Computed values

| Compound | Space group | Method | Remark | Result | lab value |
|---|---|---|---|---|---|
| Ni₄Ga₃Si | R3 | r²SCAN | - | energy above hull 36 meV/atom; cohesive energy 4.40 eV/atom; states at Fermi level 0.24 per eV per atom; unenhanced Sommerfeld coefficient 4.56 mJ/(mol K²); density 8.22 g/cm³ | - |
| La₄CoPt₃ | Pmm2 | r²SCAN | - | energy above hull 75 meV/atom; cohesive energy 5.60 eV/atom; states at Fermi level 0.67 per eV per atom; unenhanced Sommerfeld coefficient 12.64 mJ/(mol K²); density 10.06 g/cm³; formation energy with spin-orbit coupling -0.883 eV/atom | - |
| Sn₀.₃₄Al₀.₃₂In₀.₂Ga₀.₁₄O₁.₆₇ glass | - | r²SCAN+rVV10 | a learned potential made the glass | vibrational entropy at 300 K 2.16 k_B per atom; zero-point energy 74.4 meV/atom | - |
| Ba₃CuSn₃ | C2/m | r²SCAN | - | energy above hull 91 meV/atom; cohesive energy 3.46 eV/atom; states at Fermi level 0.46 per eV per atom; unenhanced Sommerfeld coefficient 7.63 mJ/(mol K²); density 5.55 g/cm³; formation energy with spin-orbit coupling -0.637 eV/atom | - |
| PuMnRuSi2 | I-4m2 | r²SCAN | - | energy above hull 0.0 meV/atom; cohesive energy 5.12 eV/atom; states at Fermi level 0.64 per eV per atom; unenhanced Sommerfeld coefficient 7.50 mJ/(mol K²); density 9.13 g/cm³; formation energy with spin-orbit coupling -0.702 eV/atom | - |
| cubic Mn-I boracite (Mn₃B₇O₁₃I) | - | r²SCAN+U | - | vibrational entropy (50 K) 22 J/(mol K); vibrational entropy (100 K) 74 J/(mol K); vibrational entropy (200 K) 194 J/(mol K); vibrational entropy (298 K) 307 J/(mol K); vibrational entropy (600 K) 600 J/(mol K); vibrational entropy (1000 K) 869 J/(mol K) | - |
| RuSbTe | Pmn21 | r²SCAN | - | energy above hull 94 meV/atom; cohesive energy 3.99 eV/atom; states at Fermi level 0.47 per eV per atom; unenhanced Sommerfeld coefficient 3.33 mJ/(mol K²); density 8.58 g/cm³; formation energy with spin-orbit coupling -0.279 eV/atom | RuSbTe (arsenopyrite type, P21/c): density 8.87 g/cm³ (298 K, X-ray density) |
| Sc₃NbCo₄ | I4/mmm | r²SCAN | - | energy above hull 0.0 meV/atom; cohesive energy 4.95 eV/atom; states at Fermi level 0.39 per eV per atom; unenhanced Sommerfeld coefficient 7.44 mJ/(mol K²); density 6.31 g/cm³ | - |